Simulation summary

At the r²SCAN level, Ho4PtCu3 (Pm) (remark: 4f moments left out) shows a total magnetic moment per formula unit of 0.00 μB.